Simulation summary

Q: What does TM give for cubic intermetallic TaIrCo4 (No. 216)?
A: The unit-cell volume is 289.4 Å³ and the number of formula units Z is 4.